Computed values

Formula	Functional	Energy relative to the phase-separated binaries [meV atom⁻¹]
2e15 cm-3 doped 3C-BN of thickness 21 µm	GGA-PBEsol	0.0
AlGaIn2Sb4 system	GGA-PBEsol	12.2